Calculated properties

## hexagonal ScAlCO in #186
r²SCAN, Reuss's bound at 300 K results
Reuss bulk modulus at 300 K by r2SCAN: 178.6 GPa

## K4Si23 in Pm-3n
r²SCAN, Reuss's bound at 300 K results
Reuss bulk modulus at 300 K by r2SCAN: 76.5 GPa
expt.: bulk modulus = 86 GPa (clathrate, 298 K, XRD)

## TaRuSb in F-43m
r²SCAN, Reuss's bound at 300 K results
Reuss bulk modulus at 300 K by r2SCAN: 187.3 GPa

## GdNiAl2 in Cmcm
r²SCAN, Reuss's bound at 300 K results
Reuss bulk modulus at 300 K by r2SCAN: 85.9 GPa

## SmOF in R-3m
r²SCAN, Reuss's bound at 300 K results
Reuss bulk modulus at 300 K by r2SCAN: 133.1 GPa